{"formula": "rhombohedral NbCr₃Cu₂S₈", "sg": "R-3m", "xc": "SevenNet-0 (machine-learned potential)", "unit cell volume (hexagonal axes, Z = 3) [Å³]": 743.1, "volume per atom [Å³]": 17.69}
{"formula": "SiS2", "sg": "Pnnm", "xc": "PBEsol", "unit cell volume (6 atoms) [Å³]": 99.48}
{"formula": "rhombohedral Zn₂In", "sg": "R-3m", "xc": "PBEsol", "unit cell volume (hexagonal axes, Z = 3) [Å³]": 181.1}
{"formula": "monoclinic Mg₄I₃Br₅", "sg": "Cm", "xc": "PBE+D3(BJ)", "unit cell volume [Å³]": 703.6, "number of formula units Z": 2, "volume per atom [Å³]": 29.32}
{"formula": "Sc2As", "sg": "P4/nmm", "xc": "PBEsol", "conventional cell volume [Å³]": 115.3, "number of formula units Z": 2, "volume per atom [Å³]": 19.21}
{"formula": "monoclinic AuTlSe", "sg": "C2/m", "xc": "r²SCAN+rVV10", "volume of the unit cell (Z = 4) [Å³]": 330.7, "volume per atom [Å³]": 27.56}
{"formula": "tetragonal Al₄PAs₂Sb", "sg": "P-4m2", "xc": "MS1", "unit cell volume [Å³]": 192.5, "number of formula units Z": 1, "volume per atom [Å³]": 24.06}
{"formula": "FeAl3O6", "sg": "Pc", "xc": "r2SCAN", "cell volume V (Z = 2) [Å³]": 177.6, "volume per atom [Å³]": 8.880}
{"formula": "BaAgIn2Ge", "sg": "Imm2", "xc": "HSE06", "unit-cell volume (10 atoms) [Å³]": 264.1}
{"formula": "orthorhombic Zn₃MgTe₄", "sg": "Amm2", "xc": "rev-vdW-DF2", "unit cell volume [Å³]": 514.8, "number of formula units Z": 2}
{"formula": "orthorhombic AlB₃N₄", "sg": "Imm2", "xc": "revPBE+D3(BJ)", "unit cell volume [Å³]": 148.1, "number of atoms in the cell": 16}
{"formula": "Cu2O(NO3)F", "sg": "Fdd2", "xc": "r²SCAN+rVV10", "unit cell volume [Å³]": 697.0, "number of formula units Z": 8, "volume per atom [Å³]": 10.89}
{"formula": "TiRhIrGe", "sg": "I-4m2", "xc": "r2SCAN", "unit cell volume [Å³]": 113.8, "number of atoms in the cell": 8}
{"formula": "orthorhombic La₄S₃", "sg": "Cmmm", "xc": "r2SCAN", "unit cell volume (Z = 2) [Å³]": 404.2}
{"formula": "cubic LaAlO₃", "xc": "PBEsol", "conventional cell volume [Å³]": 53.63, "number of atoms in the cell": 5}
{"formula": "Ga2BAs2O8(AsO4)", "sg": "I-4", "xc": "HSE06", "unit cell volume [Å³]": 524.9, "number of atoms in the cell": 36}
{"formula": "K2Se3", "sg": "P21212", "xc": "r2SCAN", "conventional cell volume [Å³]": 307.4, "number of formula units Z": 2}
{"formula": "tetragonal Au₂Ta₃", "sg": "I4/mmm", "xc": "EAM (force field)", "remark": "doubtful: it relaxed to a cell whose proportions differ from the given one's by over 8%", "unit cell volume [Å³]": 182.5, "number of atoms in the cell": 10}
{"formula": "NaAg3HfS4", "sg": "P-42m", "xc": "PET-MAD-S 1.6 (machine-learned potential)", "volume of the conventional unit cell (Z = 1) [Å³]": 226.8}
{"formula": "cubic Cs₃TeI", "sg": "Pm-3m", "xc": "r²SCAN+rVV10", "cell volume V [Å³]": 371.8, "number of formula units Z": 1}
{"formula": "CoNi2B3", "sg": "Amm2", "xc": "PBE", "unit cell volume (Z = 4) [Å³]": 191.7}
{"formula": "tetragonal Ni₁₆Mo₂Ta₄Ge₇", "sg": "I4/mmm", "xc": "r2SCAN", "unit cell volume (Z = 2) [Å³]": 726.2}
{"formula": "monoclinic ZnCd₅S₄Te₂", "sg": "Cm", "xc": "r2SCAN", "unit-cell volume (Z = 2) [Å³]": 657.5}
{"formula": "tetragonal MnAg₄Te₄", "sg": "I-42m", "xc": "r²SCAN+rVV10", "cell volume V [Å³]": 510.5, "number of atoms in the cell": 18}